First-principles data

Compound & Symmetry & Theory & Cell volume (Z = 2) [Å³] \\
\hline
marcasite-type RuP2 & Pnnm & PET-OMAD-S (machine-learned potential) & 85.71 \\